DFT results

Calculations on ordered LaZn₀.₂₅Cd₀.₅Hg₀.₂₅Si in #5 (3 GPa) with PBEsol yield a volume of 22.8 Å³ per atom.
Calculations on Cu1 I1 In2 Se3 in #8 with r2SCAN+rVV10 yield a quadrupole coupling size (I) of 854 MHz and a highest NQR line (I) of 239 MHz.
Calculations on Al3 Ir1 Nb12 in #47 with r2SCAN yield an electrons per atom (filled shells, Nb 4d) of 4.3, a band centre from the Fermi level (filled shells, Nb 4d) of -1.99 eV, an electrons per atom (filled shells, Ir 5d) of 7.7, a band centre from the Fermi level (filled shells, Ir 5d) of -3.58 eV, an electrons per atom (filled shells, Al 3p) of 2.2 and a band centre from the Fermi level (filled shells, Al 3p) of -2.53 eV.
With r2SCAN, we obtain for B1 H12 N4 Na1 in #9 an electron mass (at 21° from [101]) of 1.1 m_e, an electron mass (at 4° from [10−1]) of 1.3 m_e and an electron mass (along b) of 1.4 m_e.
With PBEsol, we obtain for MoMnFeZn in F-43m (on the lattice of MoMnFeAl) a net moment of 0.22 μB per atom.
Calculations on CdS(0001) covered by PdGa₅ with r2SCAN yield an interface energy of 0.15 J/m².
With r2SCAN, we obtain for Al1 Sc6 Zn3 in #11 a mean Bader basin volume (Sc) of 13.7 Å³, a mean Bader basin volume (Zn) of 28.1 Å³ and a mean Bader basin volume (Al) of 32.9 Å³.
With r2SCAN+rVV10, we obtain for Hg1 Te3 Zn2 in #9 a density of 6.57 g/cm³, an energy above competing phases of 4 meV/atom and a cohesive energy of 2.34 eV/atom.
With r2SCAN, we obtain for B_Si–P_Ge in zinc-blende Si₀.₅Ge₀.₅ (alloy with ordered site occupancy) (remark: B_Si–P_Ge(0) can rearrange into a lower defect) a lowest energy found relative to the nearest pair (charge 0, 4.6 Å apart) of 0.05 eV.
Calculations on neutral v_O in Ag7 O12 Zr4 in #157 with r2SCAN yield a change of the net moment by a vacancy of 0.00 μB.
With r2SCAN, we obtain for Na2 O6 Pt2 Zn1 in #12 an electron mass (along b) of 1.3 m_e, an electron mass (at 15° from [10−1]) of 1.6 m_e and an electron mass (at 12° from [101]) of 3.1 m_e.
With r2SCAN, we obtain for B and Ca on each other's sites in B2 C2 Ca1 in #140 (charge: 0) (remark: ends as another defect, in which an exchanged atom lies far from the site that it was given) an energy to exchange two nearby atoms of 9.73 eV.